Calculated properties

According to r²SCAN+rVV10, PaInTl2S5 (space group Cmc21) has a number of electrons in occupied 6s states per Tl atom of 1.9, an occupied Tl 6s band center relative to the valence band maximum of -4.08 eV, a number of electrons in occupied 6p states per Tl atom of 0.9, a number of electrons in occupied 5s states per In atom of 0.9, an occupied In 5s band center relative to the valence band maximum of -6.82 eV and a number of electrons in occupied 5p states per In atom of 1.5.
At the r2SCAN level, Ga4Pt2YGd (space group Amm2) shows a number of electrons in occupied 5d states per Pt atom of 8.9, a barycentre of the filled part of the Pt 5d band referenced to the Fermi energy of -3.68 eV, a number of electrons in occupied 4s states per Ga atom of 1.1, a barycentre of the filled part of the Ga 4s band referenced to the Fermi energy of -6.80 eV, a number of electrons in occupied 4p states per Ga atom of 2.2 and a barycentre of the filled part of the Ga 4p band referenced to the Fermi energy of -3.15 eV.
According to r2SCAN, V2Bi4O11 (space group P21) has a number of electrons in occupied 2p states per O atom of 4.9 and an occupied O 2p band center relative to the valence band maximum of -2.39 eV.
At the r²SCAN+rVV10 level, C12H24Si3 (space group Fdd2) shows a number of electrons in occupied 3p states per Si atom of 1.9, a number of electrons in occupied 2p states per C atom of 3.5, an occupied C 2p band center relative to the valence band maximum of -2.69 eV, a number of electrons in occupied 1s states per H atom of 0.8 and an occupied H 1s band center relative to the valence band maximum of -5.07 eV.
At the r2SCAN level, AlCrTiC (space group P-3m1) shows a number of electrons in occupied 3d states per Ti atom of 2.9, a barycentre of the filled part of the Ti 3d band referenced to the Fermi energy of -2.39 eV, a number of electrons in occupied 3d states per Cr atom of 5.1, a barycentre of the filled part of the Cr 3d band referenced to the Fermi energy of -2.50 eV, a number of electrons in occupied 3p states per Al atom of 2.3 and a barycentre of the filled part of the Al 3p band referenced to the Fermi energy of -3.17 eV.
According to r²SCAN+rVV10, C8H12Br4 (space group P21/c) has a number of electrons in occupied 2p states per C atom of 3.1, a number of electrons in occupied 1s states per H atom of 0.7, an occupied H 1s band center relative to the valence band maximum of -5.08 eV, a number of electrons in occupied 4p states per Br atom of 5.2 and an occupied Br 4p band center relative to the valence band maximum of -1.37 eV.
According to r2SCAN, Sc2Na3SbS6 (space group C2/m) has a number of electrons in occupied 3d states per Sc atom of 1.6, a number of electrons in occupied 5s states per Sb atom of 1.9, an occupied Sb 5s band center relative to the valence band maximum of -7.71 eV, a number of electrons in occupied 5p states per Sb atom of 2.2, a number of electrons in occupied 3p states per S atom of 4.9 and an occupied S 3p band center relative to the valence band maximum of -2.54 eV.
At the r2SCAN level, Ru6Ti5Sb (space group Immm) shows a number of electrons in occupied 3d states per Ti atom of 2.7, a barycentre of the filled part of the Ti 3d band referenced to the Fermi energy of -3.13 eV, a number of electrons in occupied 4d states per Ru atom of 7.4, a barycentre of the filled part of the Ru 4d band referenced to the Fermi energy of -3.43 eV, a number of electrons in occupied 5s states per Sb atom of 1.4 and a barycentre of the filled part of the Sb 5s band referenced to the Fermi energy of -11.83 eV.
At the r2SCAN level, Ti3Cu4Si4 (space group Immm) shows a number of electrons in occupied 3d states per Ti atom of 3.0, a barycentre of the filled part of the Ti 3d band referenced to the Fermi energy of -2.01 eV, a number of electrons in occupied 3d states per Cu atom of 9.7, a barycentre of the filled part of the Cu 3d band referenced to the Fermi energy of -4.38 eV, a number of electrons in occupied 3p states per Si atom of 3.4 and a barycentre of the filled part of the Si 3p band referenced to the Fermi energy of -4.03 eV.
According to r²SCAN+rVV10, Ba2ZnBiAs (space group P21/m) has a number of electrons in occupied 5p states per Ba atom of 6.0, an occupied Ba 5p band center relative to the valence band maximum of -13.66 eV, a number of electrons in occupied 3d states per Zn atom of 10, an occupied Zn 3d band center relative to the valence band maximum of -7.36 eV, a number of electrons in occupied 6s states per Bi atom of 1.9 and an occupied Bi 6s band center relative to the valence band maximum of -10.50 eV.
According to r²SCAN+rVV10, Bi3In4 (space group R-3) has a number of electrons in occupied 5s states per In atom of 1.4, a barycentre of the filled part of the In 5s band referenced to the Fermi energy of -4.60 eV, a number of electrons in occupied 5p states per In atom of 1.6, a number of electrons in occupied 6s states per Bi atom of 1.7, a barycentre of the filled part of the Bi 6s band referenced to the Fermi energy of -10.73 eV and a number of electrons in occupied 6p states per Bi atom of 3.2.
At the r²SCAN+rVV10 level, Np3NaCs3S8 (space group R-3m) shows a number of electrons in occupied 5p states per Cs atom of 6.0, an occupied Cs 5p band center relative to the valence band maximum of -8.44 eV, a number of electrons in occupied 6d states per Np atom of 2.3, a number of electrons in occupied 5f states per Np atom of 3.9, an occupied Np 5f band center relative to the valence band maximum of -0.74 eV and a number of electrons in occupied 3p states per S atom of 4.7.
According to r²SCAN+rVV10, In4GeSe4 (space group Pa-3) has a number of electrons in occupied 5s states per In atom of 1.1, an occupied In 5s band center relative to the valence band maximum of -5.17 eV, a number of electrons in occupied 5p states per In atom of 1.6, a number of electrons in occupied 4s states per Ge atom of 1.3, an occupied Ge 4s band center relative to the valence band maximum of -7.99 eV and a number of electrons in occupied 4p states per Ge atom of 3.0.
At the r2SCAN level, Au2PdSr5 (space group I4/mcm) shows a number of electrons in occupied 4d states per Pd atom of 9.7, a barycentre of the filled part of the Pd 4d band referenced to the Fermi energy of -2.36 eV, a number of electrons in occupied 5d states per Au atom of 9.9 and a barycentre of the filled part of the Au 5d band referenced to the Fermi energy of -4.86 eV.
At the r2SCAN level, Zr2BC (space group Cmcm) shows a number of electrons in occupied 4d states per Zr atom of 2.8, a number of electrons in occupied 2p states per B atom of 2.5, a barycentre of the filled part of the B 2p band referenced to the Fermi energy of -3.08 eV, a number of electrons in occupied 2p states per C atom of 3.3 and a barycentre of the filled part of the C 2p band referenced to the Fermi energy of -2.73 eV.
At the r2SCAN level, Sc4CP (space group C2/c) shows a number of electrons in occupied 3d states per Sc atom of 1.8, a barycentre of the filled part of the Sc 3d band referenced to the Fermi energy of -1.77 eV, a number of electrons in occupied 2p states per C atom of 3.5, a barycentre of the filled part of the C 2p band referenced to the Fermi energy of -2.44 eV, a number of electrons in occupied 3p states per P atom of 4.1 and a barycentre of the filled part of the P 3p band referenced to the Fermi energy of -3.29 eV.
According to r2SCAN, calcium hexafluorotitanate (CaTiF6) (space group Fm-3m) has a number of electrons in occupied 3d states per Ti atom of 1.7, an occupied Ti 3d band center relative to the valence band maximum of -2.48 eV, a number of electrons in occupied 2p states per F atom of 5.6 and an occupied F 2p band center relative to the valence band maximum of -1.28 eV.
According to r2SCAN, Y2CoRhGa4 (space group Amm2) has a number of electrons in occupied 4d states per Y atom of 2.1, a barycentre of the filled part of the Y 4d band referenced to the Fermi energy of -2.50 eV, a number of electrons in occupied 3d states per Co atom of 7.9, a barycentre of the filled part of the Co 3d band referenced to the Fermi energy of -1.65 eV, a number of electrons in occupied 4d states per Rh atom of 8.4 and a barycentre of the filled part of the Rh 4d band referenced to the Fermi energy of -2.60 eV.
According to r2SCAN, LiFeAlH6 (space group P63) has a number of electrons in occupied 3d states per Fe atom of 7.2, an occupied Fe 3d band center relative to the valence band maximum of -0.98 eV, a number of electrons in occupied 3p states per Al atom of 1.8, an occupied Al 3p band center relative to the valence band maximum of -4.55 eV, a number of electrons in occupied 1s states per H atom of 1.2 and an occupied H 1s band center relative to the valence band maximum of -4.23 eV.
According to r2SCAN, Ni4Zr3Ge2 (space group P-62m) has a number of electrons in occupied 4p states per Ge atom of 3.2 and a barycentre of the filled part of the Ge 4p band referenced to the Fermi energy of -3.21 eV.